crystal; space group; method; result
tetragonal Pd5YSi; #123; WC; "volume of the conventional unit cell 112.4 Å³; number of formula units Z 1"
monoclinic CoZnAgF6; #9; r2SCAN+U; "volume of the conventional unit cell (Z = 4) 481.3 Å³; volume per atom 13.37 Å³"